Simulation summary

formula & symmetry & system & theory & remark & result \\
\hline
Cs₂TlAsO₃ & R3m & temperature: 300, carriers: holes, doping: 19 & DFT (r2SCAN) & - & DP constant for holes 0.6 eV; electronic contribution to the dielectric constant as entered in AMSET 3.8; zero-frequency dielectric constant ε(0) given to AMSET 9.8; effective polar-optical-phonon (POP) energy 27 meV; input longitudinal modulus for the AMSET calculation 40 GPa \\
Ho₃InAs₄ & Pm-3m & - & DFT (r2SCAN) & 4f levels left out & calculated E_gap 0.00 eV \\
KLuZr₂O₆ & Pmm2 & - & DFT (r2SCAN) & - & calculated E_g^dir 4.502 eV \\
gallium orthophosphate & I-4 & - & DFT (r2SCAN) & without LO-TO splitting & top zone-centre optical mode 1063 cm⁻¹ \\
Sc2OsPd & Fm-3m & - & DFT (r2SCAN) & - & mass per unit volume 9.47 g cm⁻³; atomisation energy per atom 5.79 eV per atom; DOS at the Fermi level 0.26 per eV per atom \\
CaIrSi3 & I4mm & - & r2SCAN+rVV10 & doubtful: it includes the strain energy of another functional's geometry & formation energy per atom -0.67 eV per atom \\
ZrOsP & P-62m & - & phonons alone in PBEsol, at 300 K & - & electron mean free path at 300 K 1.1 nm \\
indium oxide fluoride & R-3m & - & DFT-PBEsol & - & elastic stiffness constant C33 184.0 GPa; elastic stiffness constant C44 79.42 GPa; polycrystalline Poisson's ratio ν (Hill average) 0.372; polycrystalline longitudinal sound velocity 5.621 km/s; transverse elastic wave velocity in the polycrystal 2.540 km/s; elastic Debye temperature θ_D 373.9 K \\